Computed values

1. InCs₃O₃ (No. 14): r2SCAN+rVV10 phonon contribution to the entropy (T = 50 K) 52.5 J/(mol K), phonon contribution to the entropy (T = 100 K) 118.3 J/(mol K), phonon contribution to the entropy (T = 200 K) 209.3 J/(mol K), phonon contribution to the entropy (T = 298 K) 269.5 J/(mol K), phonon contribution to the entropy (T = 600 K) 385.0 J/(mol K), phonon contribution to the entropy (T = 1000 K) 473.2 J/(mol K)
2. CuAgTi (No. 107): PBEsol+DMFT Sommerfeld parameter γ 10.620 mJ/(mol K²)
3. Cs3CoCl5 (I4/mcm): r2SCAN+U+rVV10 phonon contribution to the entropy (T = 50 K) 90.0 J/(mol K), phonon contribution to the entropy (T = 100 K) 195.3 J/(mol K), phonon contribution to the entropy (T = 200 K) 329.4 J/(mol K), phonon contribution to the entropy (T = 298 K) 414.0 J/(mol K), phonon contribution to the entropy (T = 600 K) 567.9 J/(mol K), phonon contribution to the entropy (T = 1000 K) 681.3 J/(mol K)
4. Ba2Si (P-62m): r2SCAN distance to the convex hull 34 meV per atom, cohesive energy 3.33 eV atom⁻¹, electronic DOS g(E_F) 0.02 per eV per atom, bare electronic specific heat coefficient γ 0.15 mJ/(mol K²), calculated density 4.38 g/cc
5. Ga₂MoVTa₂ (No. 115), keeping the Hf₂VMoGa₂ lattice: PBEsol+DMFT Sommerfeld parameter γ 6.144 mJ/(mol K²)
6. Sc5P2 (P-1): r2SCAN distance to the convex hull 25 meV per atom, cohesive energy 4.84 eV atom⁻¹, electronic DOS g(E_F) 0.72 per eV per atom, bare electronic specific heat coefficient γ 11.97 mJ/(mol K²), calculated density 3.34 g/cc
7. ZrScBa₂O₆ (No. 225): PET-OMAD-S (machine-learned potential) lowest ω_opt(Γ) (< 0 if imaginary) 44.73 1/cm, mean linear expansion coefficient α at 300 K 7.190 10⁻⁶/K, Grüneisen parameter at 300 K 1.181, isobaric heat capacity at 300 K 216.4 J/(mol K), absolute entropy at 298.15 K 270.2 J/(mol K)
8. Mo₃C₂P (No. 155): r2SCAN mean linear expansion coefficient α at 300 K 4.882 10⁻⁶/K, Grüneisen parameter at 300 K 1.572, isobaric heat capacity at 300 K 117.00 J/(mol K), absolute entropy at 298.15 K 100.68 J/(mol K)
9. Nb₂CuSb₃ (No. 115), uniaxial strain ∥ [001]: +0.75%: PBEsol+DMFT Sommerfeld parameter γ 10.638 mJ/(mol K²)
10. PdSc₅Si₄ (No. 123): PBEsol+DMFT Sommerfeld parameter γ 27.61 mJ/(mol K²)
11. tetragonal CoSe (No. 129): r2SCAN+rVV10 distance to the convex hull 106 meV per atom, cohesive energy 4.04 eV atom⁻¹, electronic DOS g(E_F) 0.73 per eV per atom, bare electronic specific heat coefficient γ 3.44 mJ/(mol K²), calculated density 6.23 g/cc; vs experiment: CoSe (P63/mmc): cohesive energy = 721 kJ/mol (heats of formation); CoSe (hexagonal, P63/mmc): density = 7.65 g/cm³ (298 K)
12. GaPtCe (No. 62): r2SCAN distance to the convex hull 0.0 meV per atom, cohesive energy 5.28 eV atom⁻¹, electronic DOS g(E_F) 0.98 per eV per atom, bare electronic specific heat coefficient γ 6.93 mJ/(mol K²), calculated density 10.8 g/cc, formation energy with SOC -1.102 eV atom⁻¹
13. CuLaO₂ (No. 194): first-order quasi-harmonic phonons in HSE06 (with r2SCAN's k-mesh correction) average linear thermal expansion coefficient at 300 K (HSE06) 4.9 10⁻⁶/K, mean linear thermal expansion coefficient from 300 to 1000 K calculated with HSE06 5.9 10⁻⁶/K, HSE06-calculated mean Grüneisen constant at 300 K 0.80, HSE06 thermal pressure coefficient at 300 K 1.54 MPa/K, Reuss bound on the bulk modulus at 300 K calculated with the HSE06 hybrid functional 103.6 GPa, HSE06 isobaric heat capacity at 300 K 84.4 J/(mol K); vs experiment: CuLaO2 (delafossite, rhombohedral, R-3m): bulk modulus = 154 GPa (powder, high-pressure XRD)
14. SnIn₃Sr₄ (No. 25): r2SCAN distance to the convex hull 25 meV per atom, cohesive energy 2.84 eV atom⁻¹, electronic DOS g(E_F) 0.32 per eV per atom, bare electronic specific heat coefficient γ 5.92 mJ/(mol K²), calculated density 4.71 g/cc, formation energy with SOC -0.636 eV atom⁻¹
15. ordered CrSe₀.₅S₁.₅ (No. 156): r2SCAN+rVV10 heat capacity C_v at 50 K 9.6 J/(mol K), heat capacity C_v at 100 K 30.3 J/(mol K), heat capacity C_v at 200 K 55.8 J/(mol K), heat capacity C_v at 298 K 65.1 J/(mol K), heat capacity C_v at 600 K 72.3 J/(mol K), heat capacity C_v at 1000 K 73.8 J/(mol K)
16. CoTa₈ (No. 139), -1% (001) biaxial strain: PBEsol+DMFT Sommerfeld parameter γ 19.197 mJ/(mol K²)